Simulation summary

formula; space group; case; functional; remark; result
Ba3Au4Sb2; C2/m; -; r2SCAN+rVV10; -; "interband ε_2 at 3 eV 6.5; interband ε_2 at 5 eV 7.4"
tetragonal Hg4BeSe5; I-4; Se vacancy (V_Se), 2c site at fractional coordinates (0, 0.5, 0.25), growth optimized for forming this defect; r2SCAN+rVV10 with HSE06 band edges; further charges may be stable; "ΔE_f(q = +2) with the Fermi energy at the VBM -0.03 eV; ΔE_f(q = 0) with the Fermi energy at the VBM 0.87 eV"
orthorhombic Ni4Ru3Al; Pmmm; -0.75% (001) biaxial strain; DFT-PBEsol; -; "density of states within about 0.2 eV of the Fermi energy 1.140 states/eV per atom; strain energy 1.414 meV per atom; avg. in-plane stress (+ = tension) -2.546 GPa"
orthorhombic FrScF4; Cmcm; -; DFT-r2SCAN; -; "Sc 3d orbital occupancy per atom 1.0; Sc 3d-band center vs. VBM (occupied states) -2.13 eV; F 2p orbital occupancy per atom 5.6; F 2p-band center vs. VBM (occupied states) -1.28 eV"
GaAlN2; P4/mmm; +3% uniaxial strain along [100]; DFT-PBEsol; -; "strain energy 10.46 meV per atom; uniaxial stress (tension positive) 12.27 GPa"
cubic Pd12CuB4; Im-3; -; DFT-r2SCAN; -; "electric field gradient V_zz at Pd 3.61 ×10²¹ V/m²; Pd quadrupolar asymmetry parameter η_Q 0.73; unsigned quadrupole coupling constant (QCC) of Pd 57.7 MHz; frequency of the uppermost Pd NQR line 15.9 MHz; electric field gradient V_zz at Cu 0.00 ×10²¹ V/m²; electric field gradient V_zz at B 0.11 ×10²¹ V/m²"
Rh3Ir5; I-4m2; -; DFT-r2SCAN; -; "average nearest-neighbor distance ⟨d_NN⟩ 2.695 angstrom; a 3.833 angstrom; lattice constant c 15.34 angstrom; Ir-site bond length averaged over the 12 nearest neighbours 2.710 angstrom"
orthorhombic RbCuHgF6; Imma; -; DFT-HSE06; -; calculated E_g 2.87 eV
monoclinic Ba2FeTeO6; C2/m; -; DFT-HSE06; -; calculated E_g 2.45 eV
monoclinic LiYSiO4; P2_1/c; -; DFT-HSE06; -; "calculated E_g (direct) 6.99 eV; calculated band gap including spin-orbit coupling 6.99 eV; ρ 3.77 g/cm³; formation energy with respect to competing phases -8 meV per atom"
hexagonal NaBrF2; P6_3/mmc; -; DFT (LDA); -; CBM effective mass 0.75 m_e
cubic SrYAgIn; F-43m; -; DFT-r2SCAN; metallic, and in good metals electrons carry most of the heat; "ratio of bulk to shear moduli (K/G) 2.91; compressional wave velocity 3.43 km s⁻¹; transverse sound velocity 1.66 km s⁻¹; mean sound velocity v_m 1.87 km s⁻¹; T_D 183 K; minimum lattice thermal conductivity 0.41 W/m·K"